Simulation summary

We ran rigid-ion Morse (force field) on Mg4TiSnO8 (space group #2) and found that its arithmetic mean of the Voigt and Reuss shear moduli is 43.78 GPa, its polycrystalline Young's modulus (Hill) is 119.1 GPa, its Poisson's ratio (Voigt–Reuss–Hill average) is 0.360, its polycrystalline P-wave velocity is 7.281 km/s, its aggregate shear-wave velocity VS is 3.407 km/s and its Debye temperature from elastic constants is 494.4 K. When Zn3SSeTe (space group #44) is calculated with Stillinger-Weber (force field), the arithmetic mean of the Voigt and Reuss shear moduli is 34.41 GPa, the polycrystalline Young's modulus (Hill) is 91.11 GPa, the Poisson's ratio (Voigt–Reuss–Hill average) is 0.324, the polycrystalline P-wave velocity is 5.118 km/s, the aggregate shear-wave velocity VS is 2.611 km/s and the Debye temperature from elastic constants is 302.6 K. We ran MACE-MPA-0 (machine-learned potential) on Zr2Fe2GeSb (space group I-42d) and found that its arithmetic mean of the Voigt and Reuss shear moduli is 55.93 GPa, its polycrystalline Young's modulus (Hill) is 147.0 GPa, its single-crystal elastic constant C11 is 227.2 GPa, its single-crystal elastic constant C12 is 86.36 GPa, its single-crystal elastic constant C13 is 84.85 GPa and its single-crystal elastic constant C33 is 221.3 GPa. When Ta2Nb (space group #139) is calculated with PET-OMAD-S (machine-learned potential), the arithmetic mean of the Voigt and Reuss shear moduli is 21.89 GPa, the polycrystalline Young's modulus (Hill) is 62.89 GPa, the single-crystal elastic constant C11 is 194.0 GPa, the single-crystal elastic constant C12 is 150.4 GPa, the single-crystal elastic constant C13 is 150.1 GPa and the single-crystal elastic constant C33 is 196.4 GPa.